First-principles data

Na4FeO3 (Cc) by HSE06 => calculated band-gap energy 2.57 eV
Pd3Au2Sb2 (C2/m) by r²SCAN => calculated band-gap energy 0.00 eV
In0.75Al1.25O3 (#167), statistically disordered mixed crystal by HSE06 => calculated band-gap energy 4.63 eV
Ca3GeTe4 (#160) by HSE06 => calculated band-gap energy 1.49 eV
NbV3CN3 (#156) by OFR2 => calculated band-gap energy 0.00 eV
Pd3Au (Cmmm) by r2SCAN-L => calculated band-gap energy 0.00 eV
BaAuS6 (#2) by HSE06 => calculated band-gap energy 0.58 eV
Cd3Se2Te (#157) by revM06 => calculated band-gap energy 2.72 eV